{"compound": "ordered Ga0.5Al0.5N", "space_group": "P3m1, no. 156", "system": "Pm-for-Ga substitution (Pm_Ga), optimal growth conditions for forming the defect", "method": "r2SCAN with HSE06 band edges", "defect formation energy with EF halfway between the VBM and CBM [eV]": 2.46}
{"compound": "magnesium difluoride", "space_group": "Pbcn, no. 60", "system": "interstitial Li atom (Li_i), optimal growth conditions for forming the defect", "method": "r2SCAN with HSE06 band edges", "defect formation energy with EF halfway between the VBM and CBM [eV]": -1.67}